{"formula": "trigonal SrRh2O6", "sg": "P-31m", "xc": "GGA-PBEsol", "remark": "doubtful", "ΔHf [eV per atom]": -1.25}
{"formula": "pyrite-type manganese ditelluride", "sg": "Pa-3", "xc": "HSEsol", "Mn spin moment [μB]": 4.49, "experimental value": "ordered moment = 5 μB (cubic, for Mn, 4.2 K)"}
{"formula": "Cu2FeSnSe4", "sg": "I-42m", "case": "(101) surface, ending in Sn over Se and, on the other side, ending in Se over Cu", "xc": "r²SCAN", "average surface formation energy [J/m2]": 0.60, "average of the principal surface stresses (mean of both faces, tension positive) [N/m]": 0.5}
{"formula": "orthorhombic SiS (silicon monosulfide)", "sg": "Pnma", "xc": "r²SCAN+rVV10", "ΔHf [eV per atom]": -0.12}
{"formula": "monoclinic Hf2WS4Se2", "sg": "Cm", "xc": "rev-vdW-DF2", "electronic DOS in a window of about ±0.2 eV centered on the Fermi energy [states/eV per atom]": 0.441}
{"formula": "tetragonal BaLa2InN", "sg": "P4/mmm", "xc": "PET-OMat-S (machine-learned potential)", "ΔHf [eV per atom]": -0.69}
{"formula": "monoclinic KNa3WO5", "sg": "C2/m", "xc": "r²SCAN", "specific heat capacity at constant volume cV (T = 298 K) [J/(g K)]": 0.540}
{"formula": "cubic CsNa3Pa4O12", "sg": "Im-3", "xc": "r²SCAN shifted to the HSE06 gap", "E_onset (direct absorption, α = 10/μm) [eV]": 5.69, "α at 589 nm (direct transitions only) [per μm]": 0.00, "limiting efficiency of a 0.5-micrometre-thick solar cell based on the direct absorption spectrum [%]": 0.0}
{"formula": "trigonal NaMnTeO6", "sg": "P-31c", "xc": "HSE06", "calculated minimum direct energy gap [eV]": 0.98, "calculated band gap in the presence of spin-orbit coupling [eV]": 0.96}
{"formula": "orthorhombic KSbClF3", "sg": "Pbca", "xc": "r²SCAN shifted to the HSE06 gap", "E_onset (direct absorption, α = 1/μm) [eV]": 5.86, "calculated absorption threshold measured from the band-gap energy [eV]": 0.03, "E_onset (direct absorption, α = 10/μm) [eV]": 5.88, "α at 589 nm (direct transitions only) [per μm]": 0.00, "limiting efficiency of a 0.5-micrometre-thick solar cell based on the direct absorption spectrum [%]": 0.0}
{"formula": "Sr3Al2As4", "sg": "C2/c", "case": "interstitial Al", "xc": "r²SCAN+rVV10 with HSE06 band edges", "emission FWHM at 300 K for hole capture in charge state +1 [eV]": 0.33}
{"formula": "monoclinic Y3ONS2", "sg": "C2/m", "case": "hydrogen interstitial defect, at the defect's most favorable μ limit", "xc": "r²SCAN with HSE06 band edges", "midgap formation energy [eV]": 0.34}